Computed values

[DFT (r2SCAN)] Fe₂WAl (Fm-3m, #225): convex hull distance ΔE_hull = 64 meV/atom, cohesive energy = 5.33 eV per atom, electronic density of states at the Fermi level N(E_F) = 0.36 per eV per atom, band value of the electronic specific heat coefficient = 3.36 mJ/(mol K²), mass per unit volume = 10.5 g cm⁻³, SOC-corrected formation energy = -0.097 eV per atom
[DFT (r2SCAN)] SrAg₂P₂ (I4/mmm, #139): convex hull distance ΔE_hull = 71 meV/atom, cohesive energy = 3.37 eV per atom, electronic density of states at the Fermi level N(E_F) = 0.30 per eV per atom, band value of the electronic specific heat coefficient = 3.55 mJ/(mol K²), mass per unit volume = 6.03 g cm⁻³
[DFT (r2SCAN)] V₂Te₃ (P2₁/m, #11): convex hull distance ΔE_hull = 28 meV/atom, cohesive energy = 3.78 eV per atom, electronic density of states at the Fermi level N(E_F) = 0.16 per eV per atom, band value of the electronic specific heat coefficient = 1.85 mJ/(mol K²), mass per unit volume = 6.41 g cm⁻³, SOC-corrected formation energy = -0.544 eV per atom
[DFT (r2SCAN)] Mg5MnRh6 (Cmmm): convex hull distance ΔE_hull = 0.0 meV/atom, cohesive energy = 4.18 eV per atom, electronic density of states at the Fermi level N(E_F) = 0.46 per eV per atom, band value of the electronic specific heat coefficient = 13.1 mJ/(mol K²), mass per unit volume = 7.56 g cm⁻³
[DFT (r2SCAN)] LiAcPt₂Sn₂ (P-3m1, #164): convex hull distance ΔE_hull = 0.0 meV/atom, cohesive energy = 4.75 eV per atom, electronic density of states at the Fermi level N(E_F) = 0.52 per eV per atom, band value of the electronic specific heat coefficient = 7.32 mJ/(mol K²), mass per unit volume = 10.6 g cm⁻³, SOC-corrected formation energy = -0.899 eV per atom
[DFT (r2SCAN)] NbVCo (Imma, #74): convex hull distance ΔE_hull = 20 meV/atom, cohesive energy = 5.39 eV per atom, electronic density of states at the Fermi level N(E_F) = 0.96 per eV per atom, band value of the electronic specific heat coefficient = 6.78 mJ/(mol K²), mass per unit volume = 8.15 g cm⁻³
[r2SCAN+rVV10] Ba₂BiGeS₅ (Cmc2₁, #36): convex hull distance ΔE_hull = 44 meV/atom, cohesive energy = 4.33 eV per atom, electronic density of states at the Fermi level N(E_F) = 0.04 per eV per atom, band value of the electronic specific heat coefficient = 0.81 mJ/(mol K²), mass per unit volume = 4.93 g cm⁻³, SOC-corrected formation energy = -1.357 eV per atom
[DFT (r2SCAN)] Sc₂MgZr (P4mm, #99): convex hull distance ΔE_hull = 51 meV/atom, cohesive energy = 3.85 eV per atom, electronic density of states at the Fermi level N(E_F) = 0.53 per eV per atom, band value of the electronic specific heat coefficient = 5.00 mJ/(mol K²), mass per unit volume = 3.59 g cm⁻³
[DFT (r2SCAN)] Mg8Ga3Ge2 (Cmmm): convex hull distance ΔE_hull = 67 meV/atom, cohesive energy = 2.49 eV per atom, electronic density of states at the Fermi level N(E_F) = 0.20 per eV per atom, band value of the electronic specific heat coefficient = 6.1 mJ/(mol K²), mass per unit volume = 3.35 g cm⁻³
[DFT (r2SCAN)] CoV2S4 (C2/m): convex hull distance ΔE_hull = 30 meV/atom, cohesive energy = 4.72 eV per atom, electronic density of states at the Fermi level N(E_F) = 0.06 per eV per atom, band value of the electronic specific heat coefficient = 0.98 mJ/(mol K²), mass per unit volume = 4.24 g cm⁻³
[DFT (r2SCAN)] Mg5Ni6Ge (Immm): convex hull distance ΔE_hull = 90 meV/atom, cohesive energy = 3.52 eV per atom, electronic density of states at the Fermi level N(E_F) = 0.59 per eV per atom, band value of the electronic specific heat coefficient = 16.7 mJ/(mol K²), mass per unit volume = 5.66 g cm⁻³
[DFT (r2SCAN)] Zr₄Fe₄Ge₇ (I4/mmm, #139): convex hull distance ΔE_hull = 0.0 meV/atom, cohesive energy = 5.08 eV per atom, electronic density of states at the Fermi level N(E_F) = 0.45 per eV per atom, band value of the electronic specific heat coefficient = 15.8 mJ/(mol K²), mass per unit volume = 7.73 g cm⁻³